First-principles data

Calculations on orthorhombic Rh5NiY6 (space group Cmmm, no. 65) with r2SCAN meta-GGA yield a nearest-neighbour bond length d(Y–Ni) of 2.94 Å and a nearest-neighbour bond length d(Y–Rh) of 2.95 Å.

Calculations on monoclinic Zn11AuLa (space group C2/m, no. 12) with r2SCAN meta-GGA yield a NN Zn–Zn separation of 2.56 Å, a nearest-neighbour bond length d(Au–Zn) of 2.58 Å and a nearest-neighbour bond length d(La–Zn) of 3.22 Å.

With r2SCAN meta-GGA, we obtain for Ba3Ag2Si2 (space group C2/m) an occupation n_5p per Ba atom of 6.0, a barium 5p band centre (filled states only, Fermi level at zero) of -13.94 eV, an occupation n_4d per Ag atom of 9.9, a silver 4d band centre (filled states only, Fermi level at zero) of -4.90 eV, an occupation n_3p per Si atom of 3.7 and a silicon 3p band centre (filled states only, Fermi level at zero) of -1.72 eV.

With GGA-PBEsol, we obtain for orthorhombic Rb4I3BrF4 (space group Amm2, no. 38) ([001] axis strained by +1.5%, remaining dimensions unchanged) a calculated E_g of 1.5 eV.

Calculations on Sn on the vanadium site (Sn_V) in monoclinic calcium metavanadate (space group C2/m, no. 12) (site fraction 1/6) with HSE06 hybrid DFT (remark: doubtful) yield a calculated largest energy gap near the Fermi level of 2.704 eV.

With HSE06 hybrid DFT, we obtain for Au on the Cu site (AuCu) (site 5 of 5) in monoclinic Cu5Pt (space group Cm, no. 8) (site fraction 1/30) an electronic DOS in a window of about ±0.4 eV centered on the Fermi energy of 0.268 states/eV per atom.

With r2SCAN meta-GGA, we obtain for ZrAu3 (space group Pmmn) a shear modulus G of 48 GPa and an E-modulus of 132 GPa.

Calculations on rhombohedral Cu7Ca2 (space group R-3m, no. 166) with r2SCAN meta-GGA yield a mean atomic volume of 15 A^3/atom.

Calculations on tetragonal MgAg2SiTe4 (space group I-4, no. 82) (temperature: 600, bands: hse06, carriers: electrons, doping: 19) with strained cells' levels (r2SCAN, without spin-orbit coupling) yield an electron deformation potential of 3.3 eV.

With r2SCAN+U, we obtain for monoclinic MoSrSiO5(11-1) surface (space group C2/c, no. 15) (O termination above Mo, from the bulk band edges) a surface electron affinity (EA) of 2.9 eV.

With HSE06 hybrid DFT, we obtain for TlAsP2Se6 (space group P21) (on the lattice of TlAsP2S6) a calculated E_g of 1.3 eV.

Calculations on trigonal TeSe (space group P3121, no. 152) (carriers: holes, per-atom: 0.1) with r2SCAN meta-GGA yield a r2SCAN T_c for p-type doping of 0.1 holes per atom of 2.9 K, a T_c (anisotropic, r2SCAN, 0.1 holes/atom) of 3.0 K, a r2SCAN electron-phonon coupling constant λ at a doping of 0.1 holes per atom of 0.83 and a logarithmic average frequency of the Eliashberg function α²F(ω) from r2SCAN with 0.1 doped holes per atom of 5.4 meV.

Calculations on Cu6Cd3Sb4S12 (space group R3) with HSE06 hybrid DFT yield a calculated E_g^dir of 1.57 eV, a crystal density of 4.78 g/cm³ and a ΔE vs. competing phases of 8 meV/atom.

Calculations on Cs3Y3PuO8 (space group R-3m) with r2SCAN meta-GGA yield a ΔE_hull of 13 meV/atom, a cohesive energy per atom of 5.71 eV per atom, a crystal density of 5.82 g/cm³ and an energy of formation including the spin-orbit interaction of -3.024 eV per atom.

With r2SCAN+rVV10, we obtain for CsPbInBr4 (space group I4mm) a mean Bader effective charge Q_B of Cs of 0.86 e, a mean Bader effective charge Q_B of Pb of 1.17 e, a mean Bader effective charge Q_B of In of 0.76 e and a mean Bader effective charge Q_B of Br of -0.70 e.

With r2SCAN with HSE06 band edges, we obtain for a ZrNi3 contact on AlN(10-10) (remark: this method failed its lab check) a Schottky barrier Φ_n of 2.89 eV and a Schottky barrier Φ_p of 2.72 eV.